CrSb2S4Br (C2/m) by r2SCAN+rVV10 -> DOS effective mass m*_DOS (holes) 0.91 m₀, N_V (300 K) 2.2e+19 cm^-3, ΔE to next VB (same spin) 0.20 eV
PSe3Te (P2_1/c, monoclinic) by r2SCAN+rVV10 -> DOS effective mass m*_DOS (holes) 2.8 m₀, N_V (300 K) 1.2e+20 cm^-3, energy separation ΔE to the next valence band 0.00 eV